Computed values

| Compound | Symmetry | Functional | Remark | Result |
|---|---|---|---|---|
| Na5WO4N | Cmc21 | DFT (r2SCAN) | signs depend on the cell's orientation | electro-optic tensor element r33 -1.63 pm/V; electro-optic tensor element r23 1.04 pm/V; electro-optic tensor element r42 0.51 pm/V; electro-optic tensor element r51 -0.46 pm/V; electro-optic tensor element r13 0.10 pm/V |
| Hg2BeTe3 | Cmc21 | r2SCAN and r2SCAN+rVV10 | signs depend on the cell's orientation | electro-optic tensor element r33 -10.5 pm/V; electro-optic tensor element r13 5.73 pm/V; electro-optic tensor element r23 5.34 pm/V; electro-optic tensor element r51 4.51 pm/V; electro-optic tensor element r42 4.45 pm/V |
| TbAl3B4O12 | R32 | DFT (r2SCAN) | signs depend on the cell's orientation | electro-optic tensor element r11 -1.42 pm/V; electro-optic tensor element r41 -0.12 pm/V |
| AlGaMgTe2Se2 | P1 | r2SCAN and r2SCAN+rVV10 | signs depend on the cell's orientation | electro-optic tensor element r62 0.37 pm/V; electro-optic tensor element r12 0.25 pm/V; electro-optic tensor element r51 -0.25 pm/V; electro-optic tensor element r31 0.23 pm/V; electro-optic tensor element r53 -0.11 pm/V; electro-optic tensor element r61 -0.09 pm/V |
| Cu3MgScSe4 | P-43m | DFT (r2SCAN) | signs depend on the cell's orientation | electro-optic tensor element r41 0.60 pm/V |
| Cd2MgO3 | Cmc21 | DFT (r2SCAN) | signs depend on the cell's orientation | electro-optic tensor element r33 4.48 pm/V; electro-optic tensor element r13 -2.08 pm/V; electro-optic tensor element r51 -1.57 pm/V; electro-optic tensor element r23 -1.36 pm/V; electro-optic tensor element r42 -1.04 pm/V |
| Ge2TeS2 | Cc | r2SCAN and r2SCAN+rVV10 | signs depend on the cell's orientation | electro-optic tensor element r23 -2.06 pm/V; electro-optic tensor element r51 -1.63 pm/V; electro-optic tensor element r42 -1.08 pm/V; electro-optic tensor element r33 -0.28 pm/V |
| Ga5P3Se3 | Pmm2 | DFT (r2SCAN) | signs depend on the cell's orientation | electro-optic tensor element r51 2.48 pm/V; electro-optic tensor element r13 2.46 pm/V; electro-optic tensor element r42 -2.02 pm/V; electro-optic tensor element r23 -1.97 pm/V; electro-optic tensor element r33 0.80 pm/V |
| SrTeSe2 | Pm | r2SCAN and r2SCAN+rVV10 | signs depend on the cell's orientation | electro-optic tensor element r33 63.7 pm/V; electro-optic tensor element r23 40.0 pm/V; electro-optic tensor element r42 28.0 pm/V; electro-optic tensor element r53 -16.8 pm/V; electro-optic tensor element r11 6.47 pm/V; electro-optic tensor element r13 -5.79 pm/V |
| ordered Mg0.25Zn0.75S | Pm | DFT (r2SCAN) | signs depend on the cell's orientation | electro-optic tensor element r11 1.23 pm/V; electro-optic tensor element r33 -0.83 pm/V; electro-optic tensor element r42 0.76 pm/V; electro-optic tensor element r21 -0.72 pm/V; electro-optic tensor element r23 0.68 pm/V; electro-optic tensor element r62 -0.66 pm/V |
| GaInZnSe3S | P1 | r2SCAN and r2SCAN+rVV10 | signs depend on the cell's orientation | electro-optic tensor element r31 0.22 pm/V; electro-optic tensor element r51 -0.19 pm/V; electro-optic tensor element r62 -0.16 pm/V; electro-optic tensor element r32 -0.16 pm/V; electro-optic tensor element r13 -0.12 pm/V; electro-optic tensor element r33 0.12 pm/V |
| Bi2MgTiO6 | R3 | DFT (r2SCAN) | signs depend on the cell's orientation | electro-optic tensor element r33 11.8 pm/V; electro-optic tensor element r13 7.88 pm/V; electro-optic tensor element r51 5.47 pm/V; electro-optic tensor element r11 4.38 pm/V; electro-optic tensor element r41 3.73 pm/V; electro-optic tensor element r22 2.94 pm/V |
| In2Ba2O5 | I-42m | DFT (r2SCAN) | signs depend on the cell's orientation | electro-optic tensor element r63 -7.49 pm/V; electro-optic tensor element r41 -5.69 pm/V |
| BeCN2 | I-4m2 | DFT (r2SCAN) | signs depend on the cell's orientation | electro-optic tensor element r13 0.37 pm/V; electro-optic tensor element r51 -0.36 pm/V |
| W2BaTeO9 | P21 | DFT (r2SCAN) | signs depend on the cell's orientation | electro-optic tensor element r61 0.49 pm/V; electro-optic tensor element r63 0.07 pm/V |
| Bi4Ti3O12 | Pc | DFT (r2SCAN) | signs depend on the cell's orientation | electro-optic tensor element r33 -14.9 pm/V; electro-optic tensor element r23 -8.36 pm/V; electro-optic tensor element r13 -4.78 pm/V; electro-optic tensor element r42 -3.57 pm/V; electro-optic tensor element r51 3.04 pm/V; electro-optic tensor element r62 1.95 pm/V |
| Rb5Li6B11O22 | C2 | DFT (r2SCAN) | signs depend on the cell's orientation | electro-optic tensor element r41 0.73 pm/V; electro-optic tensor element r12 0.73 pm/V; electro-optic tensor element r52 -0.55 pm/V; electro-optic tensor element r61 0.27 pm/V; electro-optic tensor element r22 -0.08 pm/V; electro-optic tensor element r43 -0.07 pm/V |
| Zn2NCl | Pna21 | DFT (r2SCAN) | signs depend on the cell's orientation | electro-optic tensor element r13 -11.1 pm/V; electro-optic tensor element r23 -9.39 pm/V; electro-optic tensor element r33 6.09 pm/V; electro-optic tensor element r51 -2.00 pm/V; electro-optic tensor element r42 -1.79 pm/V |
| Ga2Cu2TeS3 | C2 | DFT (r2SCAN) | signs depend on the cell's orientation | electro-optic tensor element r12 -1.06 pm/V; electro-optic tensor element r61 -0.20 pm/V |
| AgB3O5 | Pna21 | DFT (r2SCAN) | signs depend on the cell's orientation | electro-optic tensor element r51 0.93 pm/V; electro-optic tensor element r13 0.74 pm/V; electro-optic tensor element r33 0.50 pm/V; electro-optic tensor element r42 -0.47 pm/V; electro-optic tensor element r23 0.41 pm/V |
| Ga2Ag2SeS3 | C2 | DFT (r2SCAN) | signs depend on the cell's orientation | electro-optic tensor element r63 -1.95 pm/V; electro-optic tensor element r22 -0.29 pm/V |
| NaBaP | P-62m | r2SCAN and r2SCAN+rVV10 | signs depend on the cell's orientation | electro-optic tensor element r11 -6.08 pm/V |
| MoO3 | Pc | DFT (r2SCAN) | signs depend on the cell's orientation | electro-optic tensor element r33 -35.1 pm/V; electro-optic tensor element r62 -30.1 pm/V; electro-optic tensor element r11 -25.0 pm/V; electro-optic tensor element r21 -17.7 pm/V; electro-optic tensor element r31 6.68 pm/V; electro-optic tensor element r23 5.54 pm/V |
| ZrP2S6 | Fdd2 | r2SCAN and r2SCAN+rVV10 | signs depend on the cell's orientation | electro-optic tensor element r23 5.81 pm/V; electro-optic tensor element r33 -5.26 pm/V; electro-optic tensor element r42 4.86 pm/V; electro-optic tensor element r13 2.27 pm/V; electro-optic tensor element r51 0.80 pm/V |
| γ-TeO2 | P212121 | DFT (r2SCAN) | signs depend on the cell's orientation | electro-optic tensor element r41 1.56 pm/V; electro-optic tensor element r52 0.97 pm/V; electro-optic tensor element r63 0.80 pm/V |
| Al2SiSe | I-42d | DFT (r2SCAN) | signs depend on the cell's orientation | electro-optic tensor element r63 2.11 pm/V; electro-optic tensor element r41 1.77 pm/V |
| CuAgLa2O2Te2 | P-4m2 | DFT (r2SCAN) | signs depend on the cell's orientation | electro-optic tensor element r13 1.58 pm/V; electro-optic tensor element r51 -1.01 pm/V |
| CdMg2Te3 | Cc | r2SCAN and r2SCAN+rVV10 | signs depend on the cell's orientation | electro-optic tensor element r51 -1.69 pm/V; electro-optic tensor element r13 -1.59 pm/V; electro-optic tensor element r31 -0.09 pm/V; electro-optic tensor element r53 0.04 pm/V |
| AlGaMgTe4 | I-4 | r2SCAN and r2SCAN+rVV10 | signs depend on the cell's orientation | electro-optic tensor element r41 -4.69 pm/V; electro-optic tensor element r63 -4.11 pm/V; electro-optic tensor element r13 1.07 pm/V; electro-optic tensor element r51 0.92 pm/V |
| YSnF7 | P21 | DFT (r2SCAN) | signs depend on the cell's orientation | electro-optic tensor element r32 0.67 pm/V; electro-optic tensor element r22 0.39 pm/V; electro-optic tensor element r43 0.24 pm/V; electro-optic tensor element r52 0.23 pm/V; electro-optic tensor element r12 0.23 pm/V; electro-optic tensor element r61 0.09 pm/V |